Simulation summary

Q: What does r²SCAN with HSE06 band edges give for Al on Zn's site in Mg2HgZnS4 in I-42m (in the growth that favours it most) (remark: further charges may be stable)?
A: The formation energy with the Fermi level at midgap is -0.35 eV.

Task: estimate the r2SCAN meta-GGA result for CaBiVO5 in P21/c.
Answer: average Bader volume per Ca atom 12.4 Å³, average Bader volume per Bi atom 21.6 Å³, average Bader volume per V atom 7.7 Å³ and average Bader volume per O atom 17.5 Å³